First-principles data

Formula	Symmetry	Case	Theory	Remark	Result	lab value
SnCa₂F₈	C2/m	-	HSE06+BSE	-	E_b (lowest direct exciton) 1.656 eV; energy of the first bright exciton 5.583 eV; BSE refractive index at 589 nm 1.532	-
CsBrF₂	R3̄m	in the unit cell of RbBrF₂	HSE06+BSE	-	E_b (lowest direct exciton) 3.703 eV; energy of the first bright exciton 3.364 eV	-
MoMg₃N₄	Pmn2₁	ε_biax = +1.5% in the (010) plane, all other strains zero	HSE06+BSE	-	E_b (lowest direct exciton) 0.859 eV; energy of the first bright exciton 3.733 eV; BSE refractive index at 589 nm 2.432	-
ZrHfO₄	I4̄m2	-1.5% (001) biaxial strain	HSE06+BSE	-	E_b (lowest direct exciton) 0.613 eV; energy of the first bright exciton 5.495 eV; BSE refractive index at 589 nm 2.109	-
C₄H₉PO₄Se	Pc	4 GPa	G0W0+BSE	-	E_b (lowest direct exciton) 1.981 eV; energy of the first bright exciton 6.039 eV; BSE refractive index at 589 nm 1.798	-
CsIO₃	R3m	-	G0W0+BSE	-	E_b (lowest direct exciton) 0.881 eV; energy of the first bright exciton 4.154 eV; BSE refractive index at 589 nm 1.875	-
YScO4	Cm	+2% biaxial strain in the (010) plane	HSE06+BSE	-	E_b (lowest direct exciton) 1.212 eV; energy of the first bright exciton 4.195 eV; BSE refractive index at 589 nm 2.106	-
TiHfLi₄Na₄O₈	P1̄	-	HSE06+BSE	-	E_b (lowest direct exciton) 1.410 eV; energy of the first bright exciton 3.480 eV; BSE refractive index at 589 nm 1.972	-
SiO2	Ama2	at 16 GPa	HSE06+BSE	-	E_b (lowest direct exciton) 1.056 eV; BSE refractive index at 589 nm 1.651	SiO2 (amorphous, fused silica) at ambient pressure: refractive index = 1.45 (visible); SiO2 (α-quartz, P3121) at ambient pressure: exciton binding energy = 0.6 eV (single crystal, approximate, absorption edge minus first exciton peak)
SrB₂SiO₆	R3̄	-	HSE06+BSE	-	E_b (lowest direct exciton) 1.562 eV; energy of the first bright exciton 6.790 eV; BSE refractive index at 589 nm 1.777	-
K2HfCl2I4	C2/m	-	G0W0+BSE	-	E_b (lowest direct exciton) 0.997 eV; energy of the first bright exciton 3.537 eV; BSE refractive index at 589 nm 1.977	-
ZrGe₂O₆	P3̄1m	sheared by +2.25% between the [112̄0] and [0001] axes	HSE06+BSE	-	E_b (lowest direct exciton) 0.616 eV; energy of the first bright exciton 4.872 eV; BSE refractive index at 589 nm 2.145	-
6H-Ta₂Ba₄O₉	P6₃/m	-	HSE06+BSE	doubtful: differences from other cells or methods may come from unequal k-meshes, smearings or other settings	E_b (lowest direct exciton) 1.058 eV	-
In₂Sc₃LuF₁₄	Imm2	-	HSE06+BSE	doubtful	E_b (lowest direct exciton) 1.052 eV	-
PbSe2O6	P21/c	-	HSE06+BSE	-	E_b (lowest direct exciton) 0.540 eV	-
NaCaScF6	P3	-	HSE06+BSE	-	E_b (lowest direct exciton) 2.333 eV; energy of the first bright exciton 6.921 eV; BSE refractive index at 589 nm 1.631	-